| formula | space group | system | functional | result |
|---|---|---|---|---|
| Na2O3Pt | Fddd, orthorhombic | for T = 300 K | r2SCAN | phonon thermal conductivity (κph) 11 W/(m K); isotopically pure lattice thermal conductivity 11 W/(m K); κL at 100 nm grain size 6.1 W/(m K); phonon thermal diffusivity 3.8 mm²/s; volumetric heat capacity at constant volume 2.93 MJ/(m³ K); heat-capacity-weighted mean anharmonic linewidth relative to frequency (%) 0.98 |
| CaO9P2V2 | Pnma, orthorhombic | for T = 300 K | r²SCAN+U | lattice thermal conductivity along the a axis 2.2 W/(m K); κ_lat (b axis) 2.7 W/(m K); lattice thermal conductivity along the c axis 1.4 W/(m K) |